Calculated properties

| Compound | Symmetry | Theory | Remark | Result |
|---|---|---|---|---|
| Sr2CoO3F | I4mm, #107 | r2SCAN+rVV10 | - | unit cell volume 188.9 Å³; number of atoms in the cell 14 |
| rock-salt SnTe | Fm-3m | optB88-vdW | - | unit cell volume 263.9 Å³; number of atoms in the cell 8 |
| Ti3Ta2NbV3Ru3 | Cmm2, #35 | r2SCAN+rVV10 | - | unit cell volume (Z = 2) 360.9 Å³; volume per atom 15.04 Å³ |
| Zr2Se2S | C2/m, #12 | r2SCAN | - | unit cell volume 445.0 Å³; number of formula units Z 4 |
| YSc2Ni3 | P4/mmm, #123 | PBEsol | - | unit cell volume (6 atoms) 97.67 Å³ |
| PtPdHgIn | Pmmm, #47 | PBEsol | - | unit cell volume (Z = 1) 68.75 Å³ |
| HoIr2Si2 | P4/nmm | r2SCAN | - | unit cell volume 164.3 Å³; number of formula units Z 2 |
| ordered Ga0.5Al0.5As | P3m1, #156 | SCAN | - | unit cell volume (4 atoms) 91.35 Å³; volume per atom 22.84 Å³ |
| SrLaMgTaO6 | C2/m, #12 | r2SCAN | - | unit cell volume 507.2 Å³; number of formula units Z 4 |
| Na2Sr2Ti4VSi2O16(PO4) | C2, #5 | r2SCAN | - | unit cell volume 769.3 Å³; number of atoms in the cell 64 |
| CoGaNbS4 | P-4m2, #115 | r2SCAN+rVV10 | - | unit cell volume 486.4 Å³; number of atoms in the cell 28 |
| SrGdCuO4 | I4mm | LDA | - | unit cell volume (14 atoms) 165.7 Å³ |
| K8LaMn | C2/m | r2SCAN | - | unit cell volume (40 atoms) 2605 Å³; volume per atom 65.12 Å³ |
| InGaS3 | R3c, #161 | r2SCAN | - | unit cell volume (hexagonal axes) 606.1 Å³; number of atoms in the cell 30 |
| ordered Ru2Hf0.5Zr0.5Si2 | P4/mmm, #123 | r2SCAN | - | unit cell volume (10 atoms) 154.2 Å³ |
| MgCdZnS3 | Imm2, #44 | PBEsol | - | unit cell volume (Z = 2) 264.7 Å³; volume per atom 22.06 Å³ |
| Ti3CoPd2Ge3 | Amm2 | optB88-vdW | - | unit cell volume 274.0 Å³; number of formula units Z 2 |
| Sb2S2Te | I41md, #109 | LDA | doubtful: it relaxed to a cell whose proportions differ from the given one's by over 8% | unit cell volume 554.5 Å³; number of atoms in the cell 20; volume per atom 27.73 Å³ |
| Mg3CuGa3 | C2/m, #12 | r2SCAN | - | unit cell volume (Z = 4) 510.2 Å³ |
| La3Nb4C7 | Immm, #71 | r2SCAN | - | unit cell volume 437.1 Å³; number of formula units Z 2 |
| Ba2SnPb3O6 | P1, #1 | r2SCAN | - | unit cell volume (12 atoms) 259.8 Å³ |
| kyanite (Al2SiO5) | - | PET-OMAD-S (machine-learned potential) | - | unit cell volume (32 atoms) 296.0 Å³ |
| Ca2IrSb2 | C2/m, #12 | r2SCAN+rVV10 | - | unit cell volume 495.8 Å³; number of atoms in the cell 20 |
| ScCoSi | Pnma, #62 | r2SCAN | - | unit cell volume (Z = 4) 172.9 Å³ |
| MgS (magnesium sulphide) | Cmcm, #63 | LDA | - | unit cell volume 151.5 Å³; number of atoms in the cell 8 |
| Au2SiSb | R-3m, #166 | HSE06 | - | unit cell volume (hexagonal axes) 240.9 Å³; number of formula units Z 3 |
| Pb2S | P4/nmm, #129 | r2SCAN+rVV10 | - | unit cell volume (78 atoms) 2165 Å³ |
| Cu5ZnP2BiAs | Amm2, #38 | PBEsol | - | unit cell volume (Z = 2) 313.9 Å³ |
| Sr2ZrTiO6 | P4/mmm, #123 | PBE | - | unit cell volume 133.6 Å³; number of formula units Z 1; volume per atom 13.36 Å³ |
| MnCoGa2 | I4/mmm, #139 | PBE | - | unit cell volume (8 atoms) 103.0 Å³ |
| Sr5Mg24Ge18 | Cmmm, #65 | LDA | - | unit cell volume (Z = 2) 2063 Å³ |
| SrCaGaTaO6 | I-4 | PBEsol | - | unit cell volume (Z = 2) 237.3 Å³; volume per atom 11.86 Å³ |